- Hf<sub>2</sub>MnFeIr<sub>2</sub>Al<sub>2</sub> [P-4m2, No. 115]: HSE06 (remark: doubtful: the run may have ended in a false, metastable or unconverged electronic or spin state) magnetic moment 1.00 μB/formula unit
- HgZn<sub>3</sub>S<sub>4</sub> [P-43m, No. 215]: r2SCAN+rVV10 magnetic moment 0.00 μB/formula unit
- SrPbSe<sub>2</sub> [R-3m, No. 166]: r2SCAN+rVV10 magnetic moment 0.00 μB/formula unit
- Eu<sub>2</sub>Pd<sub>5</sub>Cu [P4/mmm, No. 123]: r2SCAN magnetic moment 0.01 μB/formula unit
- Ruddlesden–Popper Sr<sub>3</sub>Co<sub>2</sub>O<sub>5</sub>Cl<sub>2</sub>: LDA (remark: other calculations of this phase find no net moment) magnetic moment 3.27 μB/formula unit
- GeTa<sub>2</sub>Te<sub>4</sub> [Cmce, No. 64]: r2SCAN magnetic moment 0.00 μB/formula unit
- La₁₆In₁₄HfRuO₄₈ [P1̄]: r2SCANh magnetic moment 0.00 μB/formula unit
- U3Si2C2 [I4/mmm]: PBEsol+SOC magnetic moment 2.95 μB/formula unit